trigonal PtSe2(0001) grown on zinc-blende BN(110); r2SCAN+rVV10; smallest cross-interface atomic separation: 3.34 Å; interface dipole Δ: 0.145 eV
NpAgRbTe3 (space group Cmcm); r2SCAN+rVV10; Np-projected spin moment magnitude from a calculation with spin-orbit coupling: 3.17 μB
IrTa2Si2 (space group C2/m); DFT-r2SCAN; unscreened free-electron (Drude) plasma energy: 2.64 eV; smallest principal value of unscreened ħω_p: 2.45 eV; lowest-energy plasmon: 21.72 eV; solar energy absorption of an opaque layer: 45 %; luminous transmittance T_lum for a 10 nm thin film: 20 %; hyperbolic bandwidth: 0.00 eV
Bi3O4Cl (space group C2/c); PBE+D3; heat of formation: -1.31 eV/atom
InZr3CN (space group P-3m1); DFT-r2SCAN; worst-axis ρ0λ: 83.3 ×10⁻¹⁶ Ω m²
Cs3Sb2N3O9F6 (space group C2/c); DFT-r2SCAN; average Bader charge of Cs: 0.94 e; average Bader charge of Sb: 2.19 e; average Bader charge of N: 0.88 e; average Bader charge of O: -0.58 e; average Bader charge of F: -0.77 e
UCeSbN2 (space group I4mm); DFT-r2SCAN; theoretical bandgap: 0.00 eV
NH4VBr3 (space group P6_3); DFT-HSE06; theoretical minimum direct band gap: 4.14 eV
Bi2In4S9 (space group P-3c1); DFT-r2SCAN; hull distance: 54 meV/atom; E_coh: 3.32 eV/atom; ρ_calc: 5.37 g/cm³; E_form (SOC): -0.556 eV/atom
Mn4AgS8 (space group F-43m); DFT-r2SCAN; L*: 66; redness (a*): 3; CIELAB b*: -2; C* value in CIELAB color space: 4
Cu3AgSr2As4 (space group C222), Au_Cu (4-fold site), 1 out of 9; HISS; average DOS within approximately ±0.4 eV of the Fermi level: 0.231 states/eV per atom
rhombohedral NaYS2(0001) grown on tetragonal Cs2HgO2(110); r2SCAN+rVV10; ideal work of separation (W_sep): 0.601 J/m^2; smallest cross-interface atomic separation: 2.24 Å; interface dipole Δ: -0.686 eV
Sc2GeO5 (space group C2/c), Sb on Ge's site; r2SCAN, against HSE06's band edges; donor ionization energy ΔED from the conduction band edge: 2.53 eV; acceptor ionization energy: 3.65 eV; deepest defect level measured from the nearest band edge: 2.53 eV
Cu3Au-type Pt3Ti, conduction-band electrons; r2SCAN + spin-orbit coupling (remark: The undoped crystal's own electrons and holes change the coefficient by 10 μV/K or more up to 10²¹ per cm³ at 300 K, up to 10²¹ at 600 K and up to 10²¹ at 900 K, and the second set's often at heavier doping and lower temperature too. Those values hang on the overlap, and on giving electrons and holes the same relaxation time. HSE06 gives these bands no gap); S at carrier concentration 1e+18 cm⁻³ and T = 900 K: -20 uV/K; S at carrier concentration 1e+19 cm⁻³ and T = 900 K: -20 uV/K; S at carrier concentration 1e+20 cm⁻³ and T = 900 K: -21 uV/K; S at carrier concentration 1e+21 cm⁻³ and T = 900 K: -34 uV/K
RuSrTeO6 (space group P312), uniaxial strain ε = -2.4% along [0001]; DFT-HSE06; cell volume per atom: 13.9 Å^3/atom
GaPtSi (space group P4/nmm); DFT-r2SCAN; theoretical bandgap: 0.00 eV
CsU2O4F5 (space group Cmcm); r2SCAN + spin-orbit coupling; valence-band spin splitting Δv: 0.00 meV; valence-band spin-splitting strength αv: 0.00 eV Å; conduction band spin-splitting energy: 0.00 meV; SOC-induced spin-splitting parameter α (conduction band): 0.00 eV Å
Fe3Ni2Ir4 (space group C2/m); DFT-r2SCAN; D(EF) with spin-orbit interaction: 0.86 per eV per atom; cohesive energy with SOC: 5.44 eV/atom
Pd3Li4KF12 (space group Im-3); DFT-r2SCAN; magnetic moment on the palladium atom: 0.21 μB
Pd3SrSi2 (space group Imma); DFT-r2SCAN; bulk modulus B: 122 GPa
CuPtRhNb (space group I-4m2); DFT-r2SCAN; number of electrons in occupied 3d states per Cu atom: 9.7; centre of gravity of the occupied Cu 3d states with respect to the Fermi energy: -2.97 eV
Hf4Mo2Ga3C3 (space group C2/c); DFT-r2SCAN; D(EF) with spin-orbit interaction: 0.28 per eV per atom
PbVO3 (space group P4mm); r2SCAN+U; heat of formation: -2.06 eV/atom
non-crystalline Si14.5Al13.4B9.3O62.9; r2SCAN with HSE06's shift (remark: a learned potential made the glass); theoretical optical band gap (Tauc): 6.878 eV; n at 633 nm: 1.513
Ca2PN3 (space group Cmce); DFT-HSE06; cell volume per atom: 12.5 Å^3/atom
VO (space group Pmmn), gap: HSE06, wavelength: 589, thickness: 500; r2SCAN+U with independent particles and HSE06's gap; polarization-dependent absorption edge shift: 0.18 eV; absorption coefficient at 589 nm: 0.00 per μm; photovoltaic efficiency limit for an absorber thickness of 500 nm: 0.3 %; independent-particle electronic dielectric constant: 5.25; V-number: 20.4
MoW3Se2S6 (space group P3m1); r2SCAN+rVV10; number of electrons in occupied 5d states per W atom: 4.9; mean energy of the filled tungsten 5d states measured from the valence band edge: -3.67 eV; number of electrons in occupied 4d states per Mo atom: 5.1; mean energy of the filled molybdenum 4d states measured from the valence band edge: -3.85 eV; number of electrons in occupied 4p states per Se atom: 4.2; mean energy of the filled selenium 4p states measured from the valence band edge: -3.56 eV
BePb4S5 (space group R-3m); DFT-r2SCAN; average DOS within approximately ±0.2 eV of the Fermi level: 0.016 states/eV per atom
Li4Mn3SbP4O16 (space group P1); r2SCAN+U shifted to the HSE06 gap; n (λ = 589 nm, E at 26° to a): 1.76; 589 nm refractive index for polarization 38° off the c-axis: 1.78; refractive index at 589 nm in a direction 54° from the b axis: 1.81
Mg3PtGa3Ge2 (space group P-62m); DFT-r2SCAN; bulk modulus B: 84 GPa
La6ZnSn2 (space group P-62m); DFT-r2SCAN; shortest La–Zn distance: 3.02 Å; shortest La–Sn distance: 3.37 Å
Bi16Te3 (space group R-3m); r2SCAN+rVV10; ⟨V_Bader⟩(Bi): 34.6 Å^3; ⟨V_Bader⟩(Te): 38.7 Å^3